First-principles data

crystal	space group	case	theory	tensile surface stress τ averaged over in-plane directions [N/m]
delafossite CrPdO2	-	(01-12) surface plane, terminated by O over PdCr	r2SCAN meta-GGA	0.8
GaAu5Mg	P4/mmm	(100) surface plane, terminated by a half layer of MgAu2 over Au3Ga	r2SCAN meta-GGA	0.8
C36H34N2NiO6	P-1	(01-1) surface plane, terminated by H over H (out of C2OH), H, CH, H, H (out of CH2), C2H (out of C3H2), C (out of CN), N (out of CN), CH (out of C3H2), CH (out of CH2), H, C, C2O (out of C2OH) and 3 H	r²SCAN+rVV10	0.0
Ru2CeB2	Fddd	(111) surface plane, terminated by Ce over B	r2SCAN meta-GGA	1.7
B2 PtSc	Pm-3m	(111) surface plane, terminated by a half layer of Pt over Sc	r2SCAN meta-GGA	1.9
YBO2Te	Cmc21	(100) surface, ending in YBO2Te over YBO2Te	r2SCAN meta-GGA	0.4
Y6RuI10	P-1	(010) surface, ending in I over I and YI	r²SCAN+rVV10	0.0
zinc-blende CdSe	F-43m	(100) surface, ending in half a plane of Cd over Se	r²SCAN+rVV10	0.1
Bi4Au3La3	I-43d	(100) surface plane, terminated by a half layer of La2Au2 over 2 Bi	r²SCAN+rVV10	1.0
IrMoTa6	I4/mmm	(101) surface plane, terminated by a half layer of Ir over Ta	r2SCAN meta-GGA	3.2
TaLi2O3	Immm	(105) surface plane, terminated by Li over O	r2SCAN meta-GGA	-0.8
SnPbTe2	P4/mmm	(100) surface plane, terminated by a half layer of PbTe over SnTe	r²SCAN+rVV10	0.0
MnSi2	P4/mmm	(001) surface, ending in Si over Mn	r2SCAN meta-GGA	1.5
Pt2PdSc4	R-3m	(10-11) surface plane, terminated by Sc over Pt, Sc and Pd	r2SCAN meta-GGA	0.4
Pt2Ca2Ge	C2/c	(001) surface plane, terminated by a half layer of Ge over Ca	r2SCAN meta-GGA	0.8
Fe5SiB2	I4/mcm	(101) surface, ending in half a plane of Si over Fe	r2SCAN meta-GGA	2.3
Ruddlesden–Popper Co3La4O10	P21/c	(010) surface plane, terminated by a half layer of O over O, pattern: 2 of 2 that end so	r2SCAN meta-GGA	1.4
AlTa4C3	P63/mmc	(10-10) surface plane, terminated by Al (out of Ta4Al) over 4 Ta (out of Ta4Al) and 6 C	r2SCAN meta-GGA	2.1
PtRhMg2	Fm-3m	(111) surface plane, terminated by a half layer of Pt over Mg	r2SCAN meta-GGA	1.3
BiSc6S3	P21/m	(100) surface, ending in Bi over Sc	r2SCAN meta-GGA	0.8
NiCu	R-3m	(01-12) surface, ending in 0.5 Cu (out of NiCu) over NiCu0.5 (out of NiCu) and NiCu	r2SCAN meta-GGA	1.5
ordered In0.875Al0.125P	F-43m	(100) surface plane, terminated by a half layer of In over 4 P	r²SCAN+rVV10	0.1
GdRu2P2	I4/mmm	(103) surface, ending in Ru over P	r2SCAN meta-GGA	1.2
TaYN2	Pnma	(100) surface plane, terminated by YTa over N	r2SCAN meta-GGA	-1.8